Task: estimate the DFT (r2SCAN) result for cubic AlCuPdZr (No. 216).
Answer: bulk modulus B 152 GPa